DFT results

When Sr2CuAu4Ga3 (space group #115) is calculated with DFT-r2SCAN, the Im ε_inter at ħω = 3 eV is 6.1 and the Im ε_inter at ħω = 5 eV is 5.8. We ran DFT-r2SCAN on LaMgPdGa2 (space group #44) and found that its Im ε_inter at ħω = 3 eV is 13 and its Im ε_inter at ħω = 5 eV is 6.4. When LaWN3 (space group #99) is calculated with DFT-r2SCAN, the Im ε_inter at ħω = 0.5 eV is 3.1, the Im ε_inter at ħω = 0.75 eV is 3.9, the Im ε_inter at ħω = 1 eV is 4.7, the Im ε_inter at ħω = 1.25 eV is 4.7, the Im ε_inter at ħω = 1.5 eV is 3.8 and the Im ε_inter at ħω = 2 eV is 2.8. When HfCo2Zn (space group Fm-3m) is calculated with DFT-r2SCAN, the Im ε_inter at ħω = 3 eV is 13 and the Im ε_inter at ħω = 5 eV is 12. We ran r²SCAN+rVV10 on EuOBr (space group #129) and found that its Im ε_inter at ħω = 3 eV is 0.50 and its Im ε_inter at ħω = 5 eV is 0.30. When Sc3AsTe2 (space group #15) is calculated with DFT-r2SCAN, the Im ε_inter at ħω = 0.5 eV is 31, the Im ε_inter at ħω = 0.75 eV is 21, the Im ε_inter at ħω = 1 eV is 8.7, the Im ε_inter at ħω = 1.25 eV is 5.9, the Im ε_inter at ħω = 1.5 eV is 5.1 and the Im ε_inter at ħω = 2 eV is 4.5. We ran DFT-r2SCAN on Mn7ZnN2 (space group #123) and found that its Im ε_inter at ħω = 3 eV is 13 and its Im ε_inter at ħω = 5 eV is 9.2. We ran DFT-r2SCAN on AcScZn2Al2 (space group #164) and found that its Im ε_inter at ħω = 0.5 eV is 34, its Im ε_inter at ħω = 0.75 eV is 25, its Im ε_inter at ħω = 1 eV is 23, its Im ε_inter at ħω = 1.25 eV is 19, its Im ε_inter at ħω = 1.5 eV is 19 and its Im ε_inter at ħω = 2 eV is 21. We ran DFT-r2SCAN on V4AlGeC2 (space group #187) and found that its Im ε_inter at ħω = 0.5 eV is 57, its Im ε_inter at ħω = 0.75 eV is 40, its Im ε_inter at ħω = 1 eV is 25, its Im ε_inter at ħω = 1.25 eV is 29, its Im ε_inter at ħω = 1.5 eV is 19 and its Im ε_inter at ħω = 2 eV is 16. We ran DFT-r2SCAN on LaMg14Al (space group Amm2) and found that its Im ε_inter at ħω = 0.5 eV is 148, its Im ε_inter at ħω = 0.75 eV is 98, its Im ε_inter at ħω = 1 eV is 78, its Im ε_inter at ħω = 1.25 eV is 54, its Im ε_inter at ħω = 1.5 eV is 34 and its Im ε_inter at ħω = 2 eV is 16. We ran DFT-r2SCAN on Ti3W (space group #63) and found that its Im ε_inter at ħω = 0.5 eV is 145, its Im ε_inter at ħω = 0.75 eV is 67, its Im ε_inter at ħω = 1 eV is 51, its Im ε_inter at ħω = 1.25 eV is 33, its Im ε_inter at ħω = 1.5 eV is 21 and its Im ε_inter at ħω = 2 eV is 15. When Zr5Ru6In (space group #71) is calculated with DFT-r2SCAN, the Im ε_inter at ħω = 3 eV is 23 and the Im ε_inter at ħω = 5 eV is 15. We ran DFT-r2SCAN on Nb2MoPd (space group P4/mmm) and found that its Im ε_inter at ħω = 3 eV is 20 and its Im ε_inter at ħω = 5 eV is 15. We ran DFT-r2SCAN on Ti2NiIr9 (space group #123) and found that its Im ε_inter at ħω = 0.5 eV is 153, its Im ε_inter at ħω = 0.75 eV is 79, its Im ε_inter at ħω = 1 eV is 52, its Im ε_inter at ħω = 1.25 eV is 52, its Im ε_inter at ħω = 1.5 eV is 42 and its Im ε_inter at ħω = 2 eV is 34. We ran DFT-r2SCAN on Mg3In2Ga (space group #65) and found that its Im ε_inter at ħω = 3 eV is 8.9 and its Im ε_inter at ħω = 5 eV is 1.5. We ran DFT-r2SCAN on Ba2Pd4Zn3Sn (space group #115) and found that its Im ε_inter at ħω = 0.5 eV is 65, its Im ε_inter at ħω = 0.75 eV is 47, its Im ε_inter at ħω = 1 eV is 36, its Im ε_inter at ħω = 1.25 eV is 23, its Im ε_inter at ħω = 1.5 eV is 21 and its Im ε_inter at ħω = 2 eV is 12. We ran DFT-r2SCAN on Ni2AuSi4 (space group #166) and found that its Im ε_inter at ħω = 0.5 eV is 13, its Im ε_inter at ħω = 0.75 eV is 13, its Im ε_inter at ħω = 1 eV is 16, its Im ε_inter at ħω = 1.25 eV is 14, its Im ε_inter at ħω = 1.5 eV is 14 and its Im ε_inter at ħω = 2 eV is 17. We ran DFT-r2SCAN on ScNiCu (space group #63) and found that its Im ε_inter at ħω = 3 eV is 11 and its Im ε_inter at ħω = 5 eV is 8.6. We ran DFT-r2SCAN on Y2RhPt3Al4 (space group #115) and found that its Im ε_inter at ħω = 3 eV is 7.5 and its Im ε_inter at ħω = 5 eV is 6.8. We ran DFT-r2SCAN on Sc6CuAl5 (space group Cmmm) and found that its Im ε_inter at ħω = 3 eV is 13 and its Im ε_inter at ħω = 5 eV is 6.9. We ran r²SCAN+rVV10 on SnBi3 (space group #25) and found that its Im ε_inter at ħω = 0.5 eV is 105, its Im ε_inter at ħω = 0.75 eV is 90, its Im ε_inter at ħω = 1 eV is 57, its Im ε_inter at ħω = 1.25 eV is 61, its Im ε_inter at ħω = 1.5 eV is 47 and its Im ε_inter at ħω = 2 eV is 24. We ran DFT-r2SCAN on SrPdAu4 (space group #216) and found that its Im ε_inter at ħω = 3 eV is 11 and its Im ε_inter at ħω = 5 eV is 4.8. When Mg3CuAg2 (space group #123) is calculated with DFT-r2SCAN, the Im ε_inter at ħω = 0.5 eV is 27, the Im ε_inter at ħω = 0.75 eV is 24, the Im ε_inter at ħω = 1 eV is 10, the Im ε_inter at ħω = 1.25 eV is 9.2, the Im ε_inter at ħω = 1.5 eV is 12 and the Im ε_inter at ħω = 2 eV is 22. We ran DFT-r2SCAN on PdCu5Au2 (space group I4/mmm) and found that its Im ε_inter at ħω = 3 eV is 7.9 and its Im ε_inter at ħω = 5 eV is 4.8. When Sr3Pd4P4 (space group #47) is calculated with DFT-r2SCAN, the Im ε_inter at ħω = 0.5 eV is 42, the Im ε_inter at ħω = 0.75 eV is 21, the Im ε_inter at ħω = 1 eV is 16, the Im ε_inter at ħω = 1.25 eV is 14, the Im ε_inter at ħω = 1.5 eV is 11 and the Im ε_inter at ħω = 2 eV is 9.2. When Y2Rh4AlGe3 (space group #115) is calculated with DFT-r2SCAN, the Im ε_inter at ħω = 3 eV is 10 and the Im ε_inter at ħω = 5 eV is 6.9. When LaZnZr2N4 (space group #63) is calculated with DFT-r2SCAN, the Im ε_inter at ħω = 3 eV is 2.0 and the Im ε_inter at ħω = 5 eV is 6.8. We ran DFT-r2SCAN on Mg2Zr2Ir3 (space group R-3m) and found that its Im ε_inter at ħω = 0.5 eV is 53, its Im ε_inter at ħω = 0.75 eV is 50, its Im ε_inter at ħω = 1 eV is 36, its Im ε_inter at ħω = 1.25 eV is 29, its Im ε_inter at ħω = 1.5 eV is 20 and its Im ε_inter at ħω = 2 eV is 17. When Na2Sc2Sb2O (space group #139) is calculated with DFT-r2SCAN, the Im ε_inter at ħω = 3 eV is 10 and the Im ε_inter at ħω = 5 eV is 6.1. When MnRh5In4 (space group #123) is calculated with DFT-r2SCAN, the Im ε_inter at ħω = 3 eV is 11 and the Im ε_inter at ħω = 5 eV is 10. When CaCuZnGa2 (space group #119) is calculated with DFT-r2SCAN, the Im ε_inter at ħω = 0.5 eV is 41, the Im ε_inter at ħω = 0.75 eV is 25, the Im ε_inter at ħω = 1 eV is 17, the Im ε_inter at ħω = 1.25 eV is 12, the Im ε_inter at ħω = 1.5 eV is 10 and the Im ε_inter at ħω = 2 eV is 12. When BaIr4In6 (space group #121) is calculated with DFT-r2SCAN, the Im ε_inter at ħω = 0.5 eV is 75, the Im ε_inter at ħω = 0.75 eV is 43, the Im ε_inter at ħω = 1 eV is 23, the Im ε_inter at ħω = 1.25 eV is 21, the Im ε_inter at ħω = 1.5 eV is 19 and the Im ε_inter at ħω = 2 eV is 12.